PET-OMat-S (machine-learned potential) run on C₆MoNbRu₄ [P6̄m2, #187] finished: conventional cell volume = 121.9 Å³, number of atoms in the cell = 12, volume per atom = 10.16 Å³
WC run on AgAsZn [P6₃mc, #186] finished: conventional cell volume = 118.8 Å³, number of atoms in the cell = 6
DFT (PBEsol) run on NbRe₂Ta [C2/m, #12] finished: conventional cell volume = 126.9 Å³, number of atoms in the cell = 8
HSEsol run on Au₂V [Cmcm, #63] finished: conventional cell volume = 195.7 Å³, number of formula units Z = 4
DFT-LDA run on BiGeTe₂Y₄ [P2/m, #10] finished: conventional cell volume (Z = 1) = 218.5 Å³
DFT (r2SCAN) run on C₃SiZr₈ [R3̄m, #166] finished: conventional cell volume (hexagonal axes) = 683.0 Å³, number of atoms in the cell = 36
r²SCAN+rVV10 run on AuSbTe₂ [R3̄m, #166] finished: conventional cell volume (hexagonal axes, 12 atoms) = 322.3 Å³
DFT (PBEsol) run on CaGe₈Mg₃O₂₀ [Pm, #6] finished: conventional cell volume (32 atoms) = 330.6 Å³